Calculated properties

Crystal & Symmetry & System & Method & Result \\
\hline
TlV2S2 & I4/mmm, tetragonal & on the lattice of Ni2TlS2 & DFT-PBE & electronic density of states near the Fermi level (within about 0.2 eV) 0.558 states/eV per atom \\
W2Be2BN5 & R3m, rhombohedral & - & r2SCAN with spin-orbit coupling & VBM spin splitting (r2SCAN) 0.000 meV; Rashba spin-orbit coupling strength at the top of the valence band in r2SCAN 0.22 eV Å; uniaxial share of the spin texture around the valence band maximum, calculated with r2SCAN 50 %; overall single-axis fraction of the VBM spin texture (r2SCAN) 50 %; r2SCAN spin splitting at the conduction band minimum 154 meV \\
PbSn4SiO12P2 & P21, monoclinic & - & r2SCAN+rVV10 & average volume per atom 15 Å³/atom \\
AlBa2KTe4 & I-42m, tetragonal & face: (0 0 1) & r2SCAN+rVV10, with faces that PET-OMat relaxed and DFT didn't & formation energy ΔE_f of a 5 nm nanocrystal, based on slabs optimized with a machine-learning force field alone -1.395 eV/atom \\
Ti2CN4 & P-3m1, trigonal & - & DFT-r2SCAN & volumetric mass density 3.71 g/cm^3; crystal binding energy relative to isolated atoms 6.17 eV/atom \\
PdTe5 & P-3m1, trigonal & - & DFT-PBEsol & volumetric mass density 7.56 g/cm^3; electronic DOS g(E_F) 0.45 per eV per atom \\
C14 CeOs2 & P63/mmc & - & DFT-PBE & volumetric mass density 15.60 g/cm^3; energy above the lowest-energy combination of other phases -104 meV per atom; crystal binding energy relative to isolated atoms 7.29 eV/atom; electronic DOS g(E_F) 1.21 per eV per atom \\
AuNaO2 & Cmcm, orthorhombic & - & DFT-r2SCAN & calculated band-gap energy 1.5 eV \\